Calculated properties

| Formula | Space group | System | Method | Remark | Result |
|---|---|---|---|---|---|
| C₃H₃F₃NNaO₃S | Pnma | - | r²SCAN+rVV10 | - | F-projected mean phonon frequency 367 cm-1 |
| calcium thiocyanate | C2/c | Nᵢ center, in equilibrium with the host's decomposition products | r²SCAN with HSE06 band edges | - | ΔE_f(q = +2) with the Fermi energy at the VBM 2.41 eV; ΔE_f(q = +1) with the Fermi energy at the VBM 2.30 eV; ΔE_f(q = 0) with the Fermi energy at the VBM 3.50 eV; ΔE_f(q = -1) with the Fermi energy at the VBM 5.79 eV; ΔE_f(q = -2) with the Fermi energy at the VBM 8.35 eV; ΔE_f(q = -3) with the Fermi energy at the VBM 12.21 eV |
| Sr₂Al₂SiO₇ | P2₁ | 600 K | DFT (r2SCAN) | - | cubic anharmonic force as a percentage of the harmonic force at classical thermal displacements 21; four-phonon scattering as a percentage of all scattering of heat-carrying phonons 14; percentage contribution of tunneling to thermal conductivity 30 |
| Hg₂P₃Cl | C2/c | F_Cl center | r²SCAN with HSE06 band edges | - | full width at half maximum of the emission band at 300 K for hole capture at charge -2 0.41 eV |
| BaNb₇O₉ | P4/mmm | 300 K | DFT (r2SCAN) | - | median mean free path of heat-carrying phonons 25 nm; v_median of heat-carrying phonons 2.7 km s⁻¹; κ-weighted median phonon relaxation time 10 ps |
| L12 TiCo₃ | - | (001)-plane biaxial strain: +0.75% | MACE-MPA-0 (machine-learned potential) | - | total energy per atom referenced to zero strain 0.541 meV atom⁻¹; mean in-plane normal stress in the tension-positive convention 0.941 GPa |
| FrPaBr6 | R-3m | - | r²SCAN+rVV10 | elastically unstable | crystallographic density D_x 4.72 g/cm3 |
| TiSn₉O₂₀ | C2/m | Oᵢ center | r²SCAN with HSE06 band edges | - | no-phonon line energy for electron trapping by the defect in charge state +1 2.38 eV; lattice relaxation energy for electron capture by the +1 charge state 0.97 eV; average phonon energy for electron capture in charge state +1 67 meV; lower limit of the Huang-Rhys parameter for electron capture at q = +1 14.6; configuration-coordinate crossing-point barrier for electron capture by the +1 charge state 0.51 eV; emission peak energy for radiative electron capture in charge state +1 1.41 eV |
| CoNi₂Cu | I4/mmm | (100) face, film 3.5 angstroms in thickness | DFT-LDA | - | vacuum work function 5.04 eV |
| cubic VFeSb(110) on top of tetragonal PbTiO₃(100) | - | - | r²SCAN+rVV10 with HSE06 band edges | - | valence band discontinuity ΔE_v (positive if higher in the film) 1.71 eV; conduction band discontinuity ΔE_c (positive if higher in the film) 0.300 eV |
| indium monoantimonide | - | Gd_In center, dopant: Gd, 12.5% | DFT (PBEsol) | - | unit-cell edge length a 6.587 Å; mean distance between the dopant and its 4 nearest neighbours 2.951 Å; change in average atomic volume 3.118 % |
| CuGaGeS₄ | I4̄ | - | r²SCAN+rVV10 | - | rigidity modulus 35 GPa; elastic modulus (E) 86 GPa |
| SnTaO₃ | C2 | - | DFT (r2SCAN) | - | solar energy absorption of an opaque layer 71 %; light transmittance τ_v of a 10 nm layer 46 %; width of the hyperbolic frequency range 0.00 eV; average interband dielectric loss factor ε″ over the 800–2500 nm band 6.1 |
| CsLiPuCl₆ | P3̄1c | - | r²SCAN+rVV10 | - | compression modulus 15 GPa |
| AcCoRuO₆ | P312 | - | r²SCAN+U | - | calculated E_g (insulating spin channel) 1.14 eV |
| Na₃HgF₆ | R3 | pressure: 4 GPa | PET-MAD-S 1.6 (machine-learned potential) | - | frequency of the lowest Γ-point optical mode (negative values denote imaginary frequencies) 111.8 cm-1 |
| CsPuS₂ | R3̄m | - | r²SCAN+rVV10 shifted to the HSE06 gap | - | calculated onset energy in excess of the band gap E_g 0.62 eV; photon energy hν at the 10 per micron onset of direct absorption 2.39 eV; coefficient of direct absorption for 589 nm light 0.00 per μm; ideal solar cell efficiency for a 0.5 μm thick absorber with direct absorption only 12.5 % |
| Y₂Ni₂Ag | P4/mbm | - | DFT (r2SCAN) | - | V/N 19.2 Å³ per atom |
| GaV₃O₉ | C2/c | - | r²SCAN+U | - | rigidity modulus 30 GPa; elastic modulus (E) 74 GPa |
| Mn₆ZnGeN₂ | P4/mmm | neutral Vac_N center, calculated in a cell of 40 atoms | hybrid DFT (HSE06) | - | total spin moment m_s of the cell 91.01 Bohr magnetons; maximum local spin moment 3.823 Bohr magnetons |
| Ba₂Pd₄AgIn₃ | P4̄m2 | - | DFT (r2SCAN) | - | unscreened free-electron (Drude) plasma energy 4.19 eV; minimum Drude plasma frequency over polarization directions 3.11 eV; lowest bulk plasmon energy 9.24 eV; LSPR quality factor −ε′/ε″ (λ = 633 nm) 0.78; solar energy absorption of an opaque layer 36 %; light transmittance τ_v of a 10 nm layer 43 % |
| Ta₄V₉ | R3̄m | (101̄4) face | DFT (r2SCAN) | - | vacuum work function 3.95 eV |
| HfNiIrIn | F4̄3m | - | DFT (r2SCAN) | - | Hf 5d partial density of states at the Fermi level per eV per Hf atom 0.24; Ni 3d partial density of states at the Fermi level per eV per Ni atom 0.45; Ir 5d partial density of states at the Fermi level per eV per Ir atom 0.31; In 5s partial density of states at the Fermi level per eV per In atom 0.018; In 5p partial density of states at the Fermi level per eV per In atom 0.13 |
| Ba₂Pd₃Zn | Pmm2 | - | DFT (r2SCAN) | - | average interband dielectric loss factor ε″ over the 800–2500 nm band 13 |
| MnAlSi | I4mm | (105) face, nonmagnetic calculation | DFT (r2SCAN) | may be polar | specific surface energy 2.37 J/m2 |
| ScMgCu₂Ga₂ | P3̄m1 | - | DFT (r2SCAN) | - | second-order elastic constant C11 195 GPa; second-order elastic constant C12 59.9 GPa; second-order elastic constant C13 37.0 GPa; second-order elastic constant C33 123 GPa; second-order elastic constant C44 36.6 GPa; second-order elastic constant C14 -1.9 GPa |
| In₂AsN | P2₁ | - | r²SCAN+rVV10 | - | crystallographic density D_x 6.09 g/cm3; E_hull (compound itself excluded from the hull) 67 meV atom⁻¹; cohesion energy 3.48 eV atom⁻¹; DOS at E_F 0.00 per eV per atom |
| InS | P63/mmc | at 300 K | r²SCAN+rVV10 | - | median mean free path of heat-carrying phonons 82 nm; v_median of heat-carrying phonons 1.8 km s⁻¹; κ-weighted median phonon relaxation time 40 ps |
| Ca3Ga2N4 | C2/c | - | hybrid DFT (HSE06) | - | calculated direct gap E_g^dir 3.18 eV; bandgap calculated with spin–orbit coupling (SOC) 3.18 eV |
| Pt2CuIn | Pmmm | - | AM05 | - | V/N 15.0 Å³ per atom |
| TaNb2V2N5 | P3m1 | - | SevenNet-l3i5 (machine-learned potential) | - | formation energy per atom -0.93 eV atom⁻¹ |
| Co(C₄H₆N₈)(N₃)₂ | P1̄ | - | r²SCAN+rVV10 | - | density of states effective mass of holes 8.4 m_0; VB effective density of states at 300 K 6.1e+20 cm⁻³; energy offset ΔE to the next same-spin valence band 0.14 eV |